Calculated properties

Formula  Space group  System  Method  Remark  Result
C12H12Br2CdN2O2  P-1  Va_{Br}, in equilibrium with the host's decomposition products  r2SCAN+rVV10 with HSE06 band edges  further charges may be stable  formation energy in the +1 charge state with the Fermi level at the valence band maximum -1.23 eV
TbFeO3  Pnma  -  HSEsol  in its own antiferromagnetic order; 4f moments left out  net magnetic moment μ 0.0 μB/atom
SrAl2GeO6  C2/c  Sb_{Ge}  HSE06  -  E(+/0) - E_VBM 2.94 eV; E_CBM - E(+/0) 2.68 eV; E(0/-) - E_VBM 3.44 eV; E_CBM - E(0/-) 2.17 eV
MgCd3Ta4Cu16  P-43m  -  PET-OMAD-S (machine-learned potential)  -  volume 13 A^3/atom
hexagonal perovskite Ba5Ta4O15  -  -  r2SCAN  -  specific heat capacity at 300 K 0.299 J/(g K)
Cr2MoSiO6  P1  -  r2SCAN+U shifted to the HSE06 gap  -  theoretical blueshift of the absorption onset from the bandgap 0.29 eV; direct absorption onset at α = 10 μm⁻¹ 2.85 eV; direct absorption coefficient at 589 nm 0.00 per μm; maximum theoretical PV efficiency for a 0.5-micrometer-thick absorber (direct absorption only) 11.0 %
K2Na2Nd4Nb2O13  C2/c  -  r2SCAN  -  DOS effective mass md* of the conduction band 12 m₀; effective density of states at the conduction band edge at 300 K 1e+21 per cm³; CB1–CB2 separation 0.00 eV; valence-band hole effective mass 4.0 m₀; mh* (DOS) 6.0 m₀; valence-band effective DOS at 300 K 3.7e+20 per cm³
La6Sb3AsSe2  C2/m  -  r2SCAN+rVV10  -  worst-axis ρ0λ 29.3 ×10⁻¹⁶ Ω m²
Au3TaTe4  P-43m  -  r2SCAN+rVV10  -  shear modulus of elasticity 18 GPa; elastic modulus (E) 45 GPa
Be2Ge2AsP3  C2  -  r2SCAN  -  ΔHf -0.3 eV per atom
lithium permanganate  Cmcm  -  r2SCAN shifted to the HSE06 gap  -  theoretical blueshift of the absorption onset from the bandgap 0.08 eV; direct absorption onset at α = 10 μm⁻¹ 2.97 eV; direct absorption coefficient at 589 nm 0.00 per μm; maximum theoretical PV efficiency for a 0.5-micrometer-thick absorber (direct absorption only) 8.2 %
Cs2Nb3O5Cl7  C2/c  -  r2SCAN+rVV10  -  dNN(Nb–O) 1.79 Å; dNN(Nb–Cl) 2.40 Å; dNN(Cs–Cl) 3.34 Å
ordered Ba0.75Ca0.25Te  Cmmm  -  r2SCAN+rVV10  -  C44 13.0 GPa; C55 35.6 GPa; C66 13.2 GPa
tetradymite (Bi2Te2S)  R-3m  holes in the valence band  r2SCAN + spin-orbit coupling  The undoped crystal's own electrons and holes change the coefficient by 10 μV/K or more up to 10¹⁸ per cm³ at 300 K, up to 10¹⁹ at 600 K and up to 10²⁰ at 900 K, and the second set's often at heavier doping and lower temperature too. Those values, of which some even have their sign reversed, hang on the gap, and on giving electrons and holes the same relaxation time. r2SCAN usually makes a gap too narrow. HSE06 gives these bands a gap of 0.18 eV  maximum power factor per unit relaxation time (PF/τ) at 300 K 12 ×10¹⁰ W/(m K² s); maximum power factor per unit relaxation time (PF/τ) at 600 K 34 ×10¹⁰ W/(m K² s); maximum power factor per unit relaxation time (PF/τ) at 900 K 65 ×10¹⁰ W/(m K² s)
Ge6STe5  P-3m1  -  MACE-MPA-0 (machine-learned potential)  without LO-TO splitting  highest phonon wavenumber at q = 0 (without LO–TO splitting) 191 cm^-1
Mg3MoO6  R3  -  r2SCAN  -  powder d_eff 3.03 pm/V; maximum SHG coefficient d for parallel pump and harmonic polarizations 6.30 pm/V; Miller's ratio 0.088 pm/V
Tl2FeSbF6  P2_1/m  -  r2SCAN+U+rVV10  -  ΔHf -2.0 eV per atom
Ba12Sr3Mg  P4/mmm  -  r2SCAN  -  density of states at the Fermi energy 1.04 per eV per atom
crystalline Ta3ZrN4/amorphous Al2O3, with 7 interfacial O atoms per nm²  -  -  r2SCAN with HSE06 band edges  a learned potential made the glass; doubtful  φBp 3.396 eV
Cs2Na2TiTe4  C222  -  r2SCAN + spin-orbit coupling  -  VB spin splitting 6 meV; spin-splitting coefficient αVB 0.13 eV Å; conduction-band spin splitting 3 meV
Ti5Mn4Sn  P4/mmm  -  r2SCAN  -  ρ 6.10 g/cm^3
Mg2PbAs2  Pnma  -  r2SCAN+rVV10  -  lattice thermal conductivity along the a axis at 300 K from the Boltzmann transport equation with r2SCAN 1.09 W m-1 K-1; κ_lat,b (300 K, BTE, r2SCAN) 2.53 W m-1 K-1; lattice contribution to the c-axis thermal conductivity at 300 K from Boltzmann transport theory at the r2SCAN level 1.33 W m-1 K-1; Λ at κ_cum/κL = 0.5 (r2SCAN phonon BTE, 300 K) 21.8 nm; direction-averaged phonon thermal conductivity of the isotopically pure crystal at 300 K from the Boltzmann transport equation with r2SCAN 1.66 W m-1 K-1; four-phonon scattering rate of heat-carrying phonons normalized to their total rate at 300 K (Boltzmann equation, r2SCAN functional) 8.0 %
Zr2SnGeO8  Cmmm  -  r2SCAN  -  incompressibility 218 GPa
Y3Mg7Ru  P63/mmc  -  r2SCAN  -  shear modulus of elasticity 25.0 GPa; elastic modulus (E) 63.1 GPa; Poisson ratio 0.26; ρ 3.27 g/cm^3; bulk modulus (K) 44.0 GPa; universal elastic anisotropy index 0.08
CoRuGa2  P4/mmm  -  r2SCAN  -  EFG tensor eigenvalue Vzz for Co -2.13 ×10²¹ V/m²; cobalt electric field gradient (EFG) asymmetry parameter 0.64; magnitude of CQ(Co) 21.6 MHz; highest-frequency Co NQR line 4.44 MHz; EFG tensor eigenvalue Vzz for Ru -1.79 ×10²¹ V/m²; ruthenium electric field gradient (EFG) asymmetry parameter 0.63
Be2Si5N8 (010) surface  Pmn2_1  -  r2SCAN  -  surface energy σ 1.3 J m-2
SrBi2O6 (0001) surface  P-31m  -  r2SCAN  -  surface energy σ 0.7 J m-2
La2Sb2TeS  P4mm  -  HSE06  -  theoretical energy gap including spin-orbit interaction 0.00 eV
BaVN3  P21/m  -  r2SCAN  -  density of states at the Fermi energy 0.044 per eV per atom
C9H19BN4O5  Cc  -  r2SCAN+rVV10  -  DOS effective mass md* of the conduction band 1.8 m₀; effective density of states at the conduction band edge at 300 K 6.2e+19 per cm³; CB1–CB2 separation 0.00 eV; valence-band hole effective mass 16 m₀; mh* (DOS) 11 m₀; valence-band effective DOS at 300 K 9e+20 per cm³
Tl2ZnSnBr6  R-3  -  HSE06  -  theoretical electronic band gap 2.4 eV
ordered ZnTe0.8Se0.2  P3m1  -  r2SCAN+rVV10  -  ΔHf -0.6 eV per atom